DFT results

With r2SCAN+rVV10, we obtain for a film of In(101) on TeO2(100) an interfacial distance of 1.63 Å.

With r2SCAN+rVV10, we obtain for a film of Bi(0001) on LaOCl(001) an interfacial distance of 2.98 Å.